DFT results

Formula & Space group & Theory & Electronic DOS at the Fermi energy [per eV per atom] \\
\hline
Ag3ZnIn & P-1 & DFT-r2SCAN & 0.22 \\
Ca2Mg17 & R-3m & DFT-r2SCAN & 0.44 \\
LaIr4Ga & P6/mmm & DFT-r2SCAN & 0.60 \\
MnCu4Ga & Cmmm & DFT-r2SCAN & 0.28 \\